DFT results

Calculations on Cu2GeTe3 (#44) with r2SCAN + spin-orbit coupling (remark: The undoped crystal's own electrons and holes change the coefficient by 10 μV/K or more up to 10²¹ per cm³ at 300 K, up to 10²¹ at 600 K and up to 10²¹ at 900 K, and the second set's often at heavier doping and lower temperature too. Those values, of which some even have their sign reversed, hang on the overlap, and on giving electrons and holes the same relaxation time. r2SCAN can close a real gap) yield a ratio of electrical conductivity to relaxation time at 300 K without doping of 39 ×10¹⁸ per Ω m s, a ratio of electrical conductivity to relaxation time at 600 K without doping of 42 ×10¹⁸ per Ω m s and a ratio of electrical conductivity to relaxation time at 900 K without doping of 46 ×10¹⁸ per Ω m s.